Simulation summary

Formula  Symmetry  Method  Remark  Computed least direct gap [eV]
monoclinic Dy₅Mn₂O₁₂  C2/m, monoclinic  HSE06  4f levels left out  0.17
cubic SnSeS  F4̄3m, cubic  HSE06  -  1.43